crystal & space group & functional & unit cell volume [Å³] & number of formula units Z \\
\hline
BaBi2O4 & C2/m & r2SCAN+rVV10 & 528.9 & 4 \\